Calculated properties

Calculations on Be on Ti's site in anatase TiO2 (space group I41/amd) with r2SCAN with HSE06 band edges (remark: further charges may be stable) yield a no. of unpaired electrons for defect charge +3 of 1, a no. of unpaired electrons for defect charge +2 of 0.00, a no. of unpaired electrons for defect charge +1 of 1 and a no. of unpaired electrons for defect charge -2 of 0.00.

Calculations on C on the Al site in rhombohedral aluminum carbide (multiplicity 6, Wyckoff letter c, fractional position 0, 0, 0.13) with r2SCAN with HSE06 band edges yield a no. of unpaired electrons for defect charge +1 of 0.00 and a no. of unpaired electrons for defect charge 0 of 1.

With r2SCAN with HSE06 band edges, we obtain for La on the Ba site in Ba2ZnSi2O7 (space group C2/c) (remark: further charges may be stable) a no. of unpaired electrons for defect charge +1 of 0.00 and a no. of unpaired electrons for defect charge 0 of 1.

Calculations on Ba vacancy in Ba3TiS5 (space group I4/mcm) (site 8h at 0.16 0.66 0) with r2SCAN+rVV10 with HSE06 band edges (remark: further charges may be stable) yield a no. of unpaired electrons for defect charge +2 of 0.00, a no. of unpaired electrons for defect charge 0 of 0.00, a no. of unpaired electrons for defect charge -1 of 1 and a no. of unpaired electrons for defect charge -2 of 0.00.

With r2SCAN with HSE06 band edges, we obtain for La on the Ba site in ordered Ba0.5Sr0.5AgTeF (space group P4mm) (remark: further charges may be stable) a no. of unpaired electrons for defect charge +1 of 0.00 and a no. of unpaired electrons for defect charge 0 of 1.

With r2SCAN+rVV10 with HSE06 band edges, we obtain for Co on Zn's site in Ag2ZnSiTe4 (space group I-4) a no. of unpaired electrons for defect charge 0 of 3 and a no. of unpaired electrons for defect charge -1 of 2.

Calculations on Bi on Te's site in BiTeI (space group P21/m) with r2SCAN+rVV10 with HSE06 band edges (remark: further charges may be stable) yield a no. of unpaired electrons for defect charge +3 of 0.00, a no. of unpaired electrons for defect charge 0 of 1 and a no. of unpaired electrons for defect charge -1 of 0.00.

With r2SCAN with HSE06 band edges, we obtain for Li on the Mg site in ordered MgSe0.8S0.2 (space group Immm) (2a site at (0, 0, 0)) (remark: further charges may be stable) a no. of unpaired electrons for defect charge 0 of 1 and a no. of unpaired electrons for defect charge -1 of 0.00.

Calculations on H vacancy in C4H4CaO6 (space group C2/c) (site 8f at 0.23 0.22 0.89) with r2SCAN+rVV10 with HSE06 band edges yield a no. of unpaired electrons for defect charge +1 of 0.00, a no. of unpaired electrons for defect charge 0 of 1 and a no. of unpaired electrons for defect charge -1 of 0.00.

With r2SCAN with HSE06 band edges, we obtain for F on the S site in ordered Mg0.5Hg0.25Zn0.25S (space group I-42m) a no. of unpaired electrons for defect charge +1 of 0.00, a no. of unpaired electrons for defect charge 0 of 1 and a no. of unpaired electrons for defect charge -1 of 0.00.

With r2SCAN with HSE06 band edges, we obtain for N on the S site in silver thioarsenate (Ag3AsS4) (space group Pmn2_1) (2a site at (0, 0.1, 0.61)) a no. of unpaired electrons for defect charge 0 of 1 and a no. of unpaired electrons for defect charge -1 of 0.00.